formula  symmetry  theory  conventional cell volume [Å³]  number of atoms in the cell
Li3NbO3  C2/m  r2SCAN meta-GGA  267.7  28